Within PET-OMat-S (machine-learned potential), Ag2CdZrTe4 in I-42m is found to have a K$_{0}$ of 38 GPa.

Pd$_{4}$Au$_{3}$Ge in I4/mmm was studied in r2SCAN, where its K$_{0}$ equals 164 GPa.